* Ba2InSnTe5 (Cmc21): r²SCAN+rVV10 D(EF) with spin-orbit interaction 0.33 per eV per atom
* Li3Ba2HgSb4 (P-4m2): r²SCAN+rVV10 D(EF) with spin-orbit interaction 0.09 per eV per atom
* Ge1 Hf1 Rh2 (I4/mmm): r2SCAN D(EF) with spin-orbit interaction 0.18 per eV per atom
* Ag1 Dy1 Sb2 (P4/nmm): r2SCAN D(EF) with spin-orbit interaction 0.28 per eV per atom
* Ni2 Sn1 Te2 (P6_3/mmc): r²SCAN+rVV10 D(EF) with spin-orbit interaction 0.62 per eV per atom
* As8 Ir1 Pd3 (R-3): r2SCAN D(EF) with spin-orbit interaction 0.39 per eV per atom
* Al2 Co1 Ir2 Mn1 Ti2 (P-4m2): r2SCAN D(EF) with spin-orbit interaction 0.37 per eV per atom, cohesive energy with SOC 5.47 eV per atom
* Cu1 Ga2 La1 Pt1 (P4/nmm): r2SCAN D(EF) with spin-orbit interaction 0.59 per eV per atom